{"formula": "CaO8Se2U", "sg": "P-1, triclinic", "xc": "HSE", "calculated band gap [eV]": 3.70}